* trigonal cesium calcium yttrium chloride (CsCaYCl6) (P312, no. 149): r2SCAN+rVV10 convex hull distance ΔE_hull 38 meV atom⁻¹, cohesive energy (E_coh) 4.36 eV/atom, ρ 2.49 g/cm3
* tetragonal lithium copper aluminum telluride (LiCuAl2Te4) (I-4, no. 82): optB86b-vdW magnetic moment per atom 0.00 μB per atom
* Y6Pd2LiAg3 (I4mm): r2SCAN+SOC cell volume per atom 23.1 Å³ per atom
* Fm-3m Fe3Al(111) on top of R-3m NiBr2(0001): r2SCAN+rVV10 with HSE06 band edges (remark: this method failed a lab check: a barrier's change between two metals on one substrate) electron Schottky barrier 1.05 eV, hole Schottky barrier 2.23 eV
* La3Mg2Pd3In (Amm2): r²SCAN R(450 nm) 43 %, R(550 nm) 54 %, R(633 nm) 60 %, R(650 nm) 61 %
* Rh2AsTe (P4mm): r2SCAN+rVV10 free-carrier plasma energy without interband screening 3.61 eV, smallest eigenvalue of the unscreened plasma frequency tensor 1.36 eV, lowest-energy plasmon 19.64 eV, total solar absorptance of an opaque surface 53 %, luminous transmittance of a 10 nm thick film 19 %, energy width ΔE of the hyperbolic window 0.08 eV
* monoclinic NaDyNiWO6 (P21, no. 4), temp. 300 K: r2SCAN+U phononic part of the thermal conductivity 4.3 W/(m·K), lattice thermal conductivity without isotope scattering 4.3 W/(m·K), κ_lat (grain size 100 nm) 2.7 W/(m·K), lattice thermal diffusivity (D_lat) 1.5 mm²/s, volumetric specific heat at constant volume 2.85 MJ/(m³ K), heat-capacity-weighted relative anharmonic linewidth (% of phonon frequency) 2.4
* monoclinic rubidium potassium sodium bromide (Rb2KNa3Br6) (C2/m, no. 12): r2SCAN+rVV10 per-atom electron population of the occupied Rb(4p) states 6.0, occupied Rb 4p band center relative to the valence band maximum -8.87 eV, per-atom electron population of the occupied K(3p) states 6.0, occupied K 3p band center relative to the valence band maximum -11.66 eV, per-atom electron population of the occupied Br(4p) states 5.8, occupied Br 4p band center relative to the valence band maximum -0.66 eV
* kesterite-type Cu2ZnSnSe4: HSE06 + SOC smallest eigenvalue of the electron effective-mass tensor 0.10 m₀, largest principal electron effective mass 0.11 m₀, electron DOS effective mass 0.096 m₀, effective density of states in the conduction band at 300 K 7.4e+17 cm⁻³, mh 0.67 m₀, hole effective mass along the lightest direction 0.65 m₀
* Rb2Cu3PaCl12 (C2/m): r2SCAN+U+rVV10 electron spin polarisation at εF -26 %
* CsSi(P2O7)F (P21), S on F's site: r2SCAN with HSE06 band edges (remark: further charges may be stable) transition level ε(3+/+) measured from the VBM 1.15 eV, transition level ε(3+/+) measured down from the CBM 6.12 eV, transition level ε(+/0) measured from the VBM 2.10 eV, donor ionization energy (+/0) 5.17 eV, acceptor ionization energy (0/-) 3.86 eV, transition level ε(0/-) measured down from the CBM 3.41 eV
* ZrRh3Zn2 (P-3m1), (10-10) surface, 11.3 Å film: HSE06 calculated VBM–CBM gap 0.00 eV
* trigonal NiGaTeO6 (P-31c, no. 163): r2SCAN+U maximum spin moment within an atomic sphere 1.77 Bohr magnetons, energy of the lowest competing magnetic order relative to the lowest altermagnetic order -96 meV per magnetic atom
* BaAcMnO4 (I4mm): r2SCAN+U energy width ΔE of the hyperbolic window 0.25 eV, average imaginary part of the interband relative permittivity (800–2500 nm) 3.5
* SrTiO3/AgNbxSb1−xO3 (x = 0.75) heterojunction, strained to AgNb0.75Sb0.25O3 (001): a dielectric-dependent hybrid + SOC (remark: this method failed a lab check: barrier for electrons) conduction band step from SrTiO3 to AgNb0.75Sb0.25O3 -0.560 eV
* monoclinic W4O4(PO4)5 (Cc, no. 9): r2SCAN+U average QTAIM atomic volume of W 9.2 Å^3, average QTAIM atomic volume of P 2.7 Å^3, average QTAIM atomic volume of O 15.7 Å^3
* tetragonal La2O2Te(101) slab (I4/mmm, no. 139), top layer La, then O: r²SCAN shift of the outer La atoms toward the vacuum, relative to the slab midplane -0.23 Å
* MgV2S4 (C2/m): rev-vdW-DF2 calculated VBM–CBM gap 0.00 eV
* orthorhombic intermetallic Ca2Cu3 (Immm, no. 71): r²SCAN electron-phonon coupling strength λ 0.285, electron mean free path at 300 K 10.37 nm
* triclinic NaYbP2S6(001) slab (P-1, no. 2), top layer S, then S and NaYb and, on the other side, top layer PS, then S: r2SCAN+rVV10 directionally averaged mean tensile surface stress f 0.6 N/m
* Pnma YScO3(100) covered by P-4m2 AlInP2(112) [zincblende (110)], fit 3: r2SCAN+rVV10 work of separation 1.64 J m⁻², minimum interfacial distance 1.80 Å, potential step due to the interface dipole 1.37 eV
* orthorhombic Y3GeTe2 (Immm, no. 71): r²SCAN a-axis lattice constant 4.276 Å, length of lattice vector b 6.057 Å, lattice parameter c 13.09 Å
* orthorhombic Ag5PTe4Br2 (Amm2, no. 38): r2SCAN+rVV10 principal EFG component Vzz at the P site -1.10 ×10²¹ V/m², asymmetry parameter η of the P EFG tensor 0.24, principal EFG component Vzz at the Br site -11.7 ×10²¹ V/m², asymmetry parameter η of the Br EFG tensor 0.08, Br quadrupolar coupling constant CQ (absolute value) 87.6 MHz, highest Br NQR frequency 43.8 MHz
* orthorhombic intermetallic Ba2Sn (Pnma, no. 62), interstitial barium: HSE06 transition level ε(2+/+) measured from the VBM 0.34 eV, transition level ε(2+/+) measured down from the CBM 0.02 eV, transition level ε(+/0) measured from the VBM 0.36 eV, donor ionization energy (+/0) 0.00 eV